First-principles data

Ba1 Sn3 (P6₃/mmc) (compare: mixture) was studied in PBEsol against the same mixture, where its energy in PBEsol above the mixture of its competing phases equals -53 meV per atom.

Be1 Br5 Li1 Pd1 (Pm) (compare: mixture) was studied in PBEsol against the same mixture, where its energy in PBEsol above the mixture of its competing phases equals 37 meV per atom.

Co2 Na2 O5 Zn1 (C2/m) (compare: mixture) was studied in PBEsol against the same mixture, where its energy in PBEsol above the mixture of its competing phases equals 37 meV per atom.